Simulation summary

[r2SCAN] monoclinic S₂Sc₃Se₂ [#12]: line resistivity at 8 nm linewidth and 300 K (square cross-section, r2SCAN with any spin-orbit coupling correction) = 45.1 μΩ cm, τ_Drude (300 K, r2SCAN, SOC-corrected where applicable) = 15.2 fs, ρph(77 K) from Ziman's formula (r2SCAN, with any SOC correction) = 3.78 μΩ cm, ħω_p (r2SCAN, incl. any SOC correction) = 3.13 eV, phonon-limited TCR at room temperature (r2SCAN, including any SOC correction) = 0.383 % per K, ρ_max/ρ_min over crystal directions = 1.81